Simulation summary

Q: What does HSE06 give for SnIrTe in P2₁/c, monoclinic?
A: The computed min. direct gap is 1.19 eV, the computed E_g (with SOC) is 0.89 eV and the computed minimum vertical band gap in the presence of SOC is 1.17 eV.

Task: estimate the HSE06 result for dreyerite (bismuth vanadate).
Answer: computed min. direct gap 3.74 eV and computed E_g (with SOC) 3.47 eV